DFT results

| Formula | Symmetry | System | Method | Remark | Result |
|---|---|---|---|---|---|
| GaLa$_{4}$Mg | #123 | - | PET-MAD-S 1.6 (machine-learned potential) | - | lowest optical-branch frequency at the BZ center (negative for an imaginary mode) 47.92 1/cm |
| SnCu$_{2}$SSe$_{2}$ | #36 | - | PET-MAD-S 1.6 (machine-learned potential) | - | lowest optical-branch frequency at the BZ center (negative for an imaginary mode) 45.33 1/cm; direction-averaged lattice contribution to the thermal conductivity at room temperature 4.648 W/m·K; κ$_{l}$,avg (300 K, no isotope scattering) 4.696 W/m·K |
| YGaGe2 | P4/mmm | - | MACE-MPA-0 (machine-learned potential) | - | lowest optical-branch frequency at the BZ center (negative for an imaginary mode) -43.54 1/cm |
| GaNiPt | #194 | - | MACE-MPA-0 (machine-learned potential) | - | lowest optical-branch frequency at the BZ center (negative for an imaginary mode) 67.14 1/cm |
| C2H2N6O4 | P21/c | at 6 GPa | r2SCAN+D3(BJ) | - | lowest optical-branch frequency at the BZ center (negative for an imaginary mode) 45.45 1/cm |
| ZrGeO$_{4}$ | #88 | +0.75% isotropic strain within the (001) plane | DFT-PBEsol | - | lowest optical-branch frequency at the BZ center (negative for an imaginary mode) 159.8 1/cm |
| GaPdLaSi | #160 | - | DFT-PBEsol | - | lowest optical-branch frequency at the BZ center (negative for an imaginary mode) 113.9 1/cm; phonon-induced electrical resistivity parallel to the basal plane at room temperature 25.09 μΩ·cm; e-ph resistivity at room temperature (I ∥ c) 47.73 μΩ·cm; electron-phonon coupling parameter 0.446; electronic mean free path ℓ at room temperature 5.879 nm |
| TiV$_{2}$SiC$_{4}$ | #156 | - | MACE-MPA-0 (machine-learned potential) | - | lowest optical-branch frequency at the BZ center (negative for an imaginary mode) 94.94 1/cm |
| 1T-HfS$_{2}$ | - | - | r2SCAN+D3(BJ) | - | lowest optical-branch frequency at the BZ center (negative for an imaginary mode) 158.9 1/cm |
| CuRh$_{2}$Hf$_{3}$ | #123 | - | DFT-r2SCAN | - | lowest optical-branch frequency at the BZ center (negative for an imaginary mode) 56.97 1/cm |
| AlFe$_{2}$Zr$_{2}$ | #71 | -1.5% axial strain in the [100] direction | EAM (force field) | - | lowest optical-branch frequency at the BZ center (negative for an imaginary mode) 65.82 1/cm |
| gamma′-AlNi$_{3}$ | - | +2% axial strain in the [001] direction | DFT-HSE06 | - | lowest optical-branch frequency at the BZ center (negative for an imaginary mode) 209.9 1/cm |
| karelianite (V$_{2}$O$_{3}$) | - | +2% isotropic strain within the (11-20) plane | PET-OMat-S (machine-learned potential) | doubtful: it relaxed to a cell whose proportions differ from the given one's by over 8% | lowest optical-branch frequency at the BZ center (negative for an imaginary mode) 202.0 1/cm |
| In$_{4}$Ni | #229 | - | PET-OMat-S (machine-learned potential) | - | lowest optical-branch frequency at the BZ center (negative for an imaginary mode) -43.81 1/cm |
| ZnAgPO$_{4}$ | #82 | under biaxial strain of +1.6% in the (001) plane, other dimensions fixed | DFT-r2SCAN | - | lowest optical-branch frequency at the BZ center (negative for an imaginary mode) 69.17 1/cm; direction-averaged optical dielectric constant 2.878; long-wavelength index of refraction (isotropic average) 1.696; birefringence (n$_{e}$ − n$_{o}$) -0.015 |
| Ag$_{4}$Zn$_{4}$Ge | #139 | - | MACE-MPA-0 (machine-learned potential) | - | lowest optical-branch frequency at the BZ center (negative for an imaginary mode) 42.88 1/cm |
| Ag$_{2}$CuAu$_{3}$ | #12 | +3% axial strain in the [010] direction | DFT-r2SCAN | - | lowest optical-branch frequency at the BZ center (negative for an imaginary mode) 58.96 1/cm |
| Zr4GeSi | I422 | -4.5% biaxial strain in the (100) plane | HISS | - | lowest optical-branch frequency at the BZ center (negative for an imaginary mode) 141.4 1/cm |
| Mn2RuIn | F-43m | - | MACE-MPA-0 (machine-learned potential) | - | lowest optical-branch frequency at the BZ center (negative for an imaginary mode) 148.6 1/cm |
| Ni$_{2}$In$_{3}$ | #71 | - | DFT-HSE06 | - | lowest optical-branch frequency at the BZ center (negative for an imaginary mode) 28.26 1/cm |
| InWHf$_{2}$ | #123 | - | DFT-HSE06 | - | lowest optical-branch frequency at the BZ center (negative for an imaginary mode) 94.16 1/cm |
| Ga$_{2}$Ti$_{6}$O | #164 | - | DFT-PBEsol | - | lowest optical-branch frequency at the BZ center (negative for an imaginary mode) 62.41 1/cm |
| K2O | Pnma | - | DFT-PBEsol | - | lowest optical-branch frequency at the BZ center (negative for an imaginary mode) 61.85 1/cm; direction-averaged optical dielectric constant 3.325; long-wavelength index of refraction (isotropic average) 1.823 |
| Ga$_{2}$Pt$_{3}$Sr | #191 | - | DFT-PBEsol | - | lowest optical-branch frequency at the BZ center (negative for an imaginary mode) 48.82 1/cm; phonon-induced electrical resistivity parallel to the basal plane at room temperature 33.51 μΩ·cm; e-ph resistivity at room temperature (I ∥ c) 4.236 μΩ·cm; electron-phonon coupling parameter 0.300; electronic mean free path ℓ at room temperature 14.61 nm |
| MoTi$_{3}$C$_{2}$N$_{2}$ | #99 | - | PET-OMAD-S (machine-learned potential) | - | lowest optical-branch frequency at the BZ center (negative for an imaginary mode) 138.4 1/cm |
| Co$_{3}$Rh | #123 | - | MACE-MPA-0 (machine-learned potential) | - | lowest optical-branch frequency at the BZ center (negative for an imaginary mode) 123.6 1/cm |
| Ni$_{2}$TaB$_{4}$ | #71 | - | SevenNet-0 (machine-learned potential) | - | lowest optical-branch frequency at the BZ center (negative for an imaginary mode) 67.89 1/cm |
| MoGe | P213 | - | MACE-MPA-0 (machine-learned potential) | - | lowest optical-branch frequency at the BZ center (negative for an imaginary mode) 64.99 1/cm |
| Mo$_{4}$Hf | #166 | - | PET-OMat-S (machine-learned potential) | - | lowest optical-branch frequency at the BZ center (negative for an imaginary mode) 159.9 1/cm |
| CdSrOTe | #186 | - | DFT-r2SCAN | - | lowest optical-branch frequency at the BZ center (negative for an imaginary mode) 38.61 1/cm; direction-averaged optical dielectric constant 5.481; long-wavelength index of refraction (isotropic average) 2.341 |
| GaHgSTe | #164 | - | HSE06+D3(BJ) | - | lowest optical-branch frequency at the BZ center (negative for an imaginary mode) 16.74 1/cm |
| NbFeF$_{6}$ | #225 | -0.5% isotropic strain within the (001) plane | DFT-r2SCAN | doubtful: the run may have ended in a false, metastable or unconverged electronic or spin state | lowest optical-branch frequency at the BZ center (negative for an imaginary mode) -326.3 1/cm |